Computed values

Compound & Space group & Case & Functional & Remark & Result \\
\hline
AlTlNa$_2$F$_6$ & R3, rhombohedral & - & DFT (r2SCAN) & - & energy separation between the two highest valence bands 1.24 eV \\
ReRb$_2$O$_4$ & C2/m, monoclinic & - & DFT (r2SCAN) & - & magnitude of the spin contribution to the rhenium magnetic moment in the presence of SOC 0.28 μ_B \\
Na$_2$RbGeF$_8$ & P2/m, monoclinic & - & DFT (r2SCAN) & - & average Bader charge of Rb 0.92 e; average Bader charge of Na 0.92 e; average Bader charge of Ge 2.81 e; average Bader charge of F -0.70 e \\
indium monobismuthide & P4/nmm, tetragonal & - & r2SCAN+rVV10 & - & u$_{rms}$ of In along c at 298 K 0.159 angstrom; In RMS displacement ⊥ c at 298 K 0.137 angstrom; u$_{rms}$ of Bi along c at 298 K 0.133 angstrom; Bi RMS displacement ⊥ c at 298 K 0.148 angstrom \\
Al$_2$Zn$_4$Y$_3$ & C2/m, monoclinic & - & DFT (r2SCAN) & - & real dielectric function ε$_1$(633 nm) -5.3; ε$_2$ at 633 nm 11 \\
InBiS & Pnma, orthorhombic & - & r2SCAN+rVV10 & - & b-axis hole mass m$_h$,b 0.12 m_0; hole mass parallel to the c-axis 1.5 m_0; hole effective mass along a 43 m_0 \\
LaHgGe & C2/m & - & DFT (r2SCAN) & - & formation energy per atom -0.71 eV/atom \\
Fd-3m Si(100)/P6$_3$mc MgTe(11-20) interface & - & - & r2SCAN+rVV10 & - & interfacial work of separation 1.24 J/m2; minimum interfacial distance 2.58 angstrom; interface dipole Δ 0.53 eV \\
Sr$_3$Se$_2$S & Immm, orthorhombic & p-type carriers & HSE06+SOC & - & largest ratio of power factor to scattering time at 300 K 6.3 ×10¹⁰ W/(m K² s); largest ratio of power factor to scattering time at 600 K 18 ×10¹⁰ W/(m K² s); largest ratio of power factor to scattering time at 900 K 35 ×10¹⁰ W/(m K² s) \\
Ta$_2$TiC$_2$ & R-3m, rhombohedral & - & DFT (r2SCAN) & - & formation energy per atom -0.85 eV/atom \\
melt-quenched amorphous IGTO (In:Ga:Sn = 57:24:19) & - & - & r2SCAN+rVV10 & a learned potential made the glass & electronic dielectric constant ε$_{el}$ 4.26; zero-frequency dielectric constant 15.2 \\
Sr3OSe2 & C2/c & - & r2SCAN+rVV10 & - & mean atomic volume 27.4 Å³ per atom \\
Rh$_5$ScCa$_2$B$_2$ & P4/mbm, tetragonal & - & DFT (r2SCAN) & - & hyperbolic window width 0.00 eV; avg. Im ε$_{inter}$ for λ from 800 to 2500 nm 32 \\
RuTl$_2$Br$_2$Cl$_4$ & C2/m, monoclinic & - & r2SCAN+rVV10 & - & E_above_hull 0.0 meV/atom; cohesive energy (E$_{coh}$) 3.12 eV/atom; mass density 5.64 g/cm³; formation enthalpy with spin-orbit coupling -0.898 eV/atom \\
AlPd & R-3m, rhombohedral & - & hybrid DFT (HSE06) & - & mean atomic volume 14.2 Å³ per atom \\
Bi$_2$Sn$_2$Sr$_5$ & Cmce, orthorhombic & - & r2SCAN+rVV10 & - & average Bader charge of Sr 1.36 e; average Bader charge of Sn -1.47 e; average Bader charge of Bi -1.92 e \\
PbSe2 & I4/mcm & - & HSE06+SOC & - & thermopower S (undoped, T = 300 K) -43 uV/K; thermopower S (undoped, T = 600 K) -50 uV/K; thermopower S (undoped, T = 900 K) -46 uV/K \\
Pb6AmF15 & R3m & - & DFT (r2SCAN) & - & Pb 6s electron count per atom (filled states) 1.9; mean energy of the filled lead 6s states measured from the valence band edge -5.98 eV; Pb 6p electron count per atom (filled states) 0.7; mean energy of the filled lead 6p states measured from the valence band edge -4.99 eV; Am 6d electron count per atom (filled states) 0.9; mean energy of the filled americium 6d states measured from the valence band edge -5.34 eV \\
CaTi2O4-type magnesium chromite(001) surface & - & top layer O, then Cr, from the bulk band edges & r2SCAN+U & - & E$_{vac}$ − E$_{CBM}$ 2.96 eV \\
monoclinic zirconium(IV) oxide & - & Ge-F pair (Ge$_{\mathrm{Zr}}$–F$_{\mathrm{i}}$) & hybrid DFT (HSE06) & Ge_Zr–F_i can rearrange into a lower defect; F_i can rearrange into a lower defect & binding energy of the complex for (Ge$_{\mathrm{Zr}}$-F$_{\mathrm{i}}$)$^{-}$ from Ge$_{\mathrm{Zr}}^{0}$ + F$_{\mathrm{i}}^{-}$ (positive means attraction) 0.26 eV; binding energy of the complex for (Ge$_{\mathrm{Zr}}$-F$_{\mathrm{i}}$)$^{3-}$ from Ge$_{\mathrm{Zr}}^{2-}$ + F$_{\mathrm{i}}^{-}$ (positive means attraction) -0.02 eV \\
AcCs$_3$Sb$_2$O$_6$ & P-3m1, trigonal & - & hybrid DFT (HSE06) & - & theoretical minimum vertical gap between the valence and conduction bands 4.13 eV; theoretical band-gap energy (incl. SOC) 4.01 eV; theoretical smallest direct gap including spin–orbit coupling (SOC) 4.07 eV \\
Ir$_2$BaAs$_2$ & I4/mmm, tetragonal & - & rev-vdW-DF2 & - & lowest zone-centre optic mode frequency (negative when imaginary) 77.49 1/cm \\
C$_7$H$_{12}$Cl$_6$N$_6$O$_6$ & C2, monoclinic & - & r2SCAN+rVV10 & - & average Bader charge of C 1.41 e; average Bader charge of H 0.56 e; average Bader charge of O -1.25 e; average Bader charge of N -1.34 e; average Bader charge of Cl -0.17 e \\
NbCuO$_3$F & P-1, triclinic & - & hybrid DFT (HSE06) & - & optical dielectric constant 3.93; refractive index n 1.98; birefringence Δn 0.211; normal-incidence reflectance below the band gap 0.108; electronic part of the polarisability (α$_{el}$) 8.84 Å³ per formula unit \\